Simulation summary

With DFT-LDA, we obtain for hexagonal Tl3BO3 (space group P6_3/m, no. 176) a volume of the unit cell of 261.2 Å³ and a number of atoms in the cell of 14.
With r2SCAN meta-GGA, we obtain for hexagonal Er5Ga3 (space group P6_3/mcm, no. 193) a volume of the unit cell of 403.0 Å³, a number of formula units Z of 2 and a volume per atom of 25.19 Å³.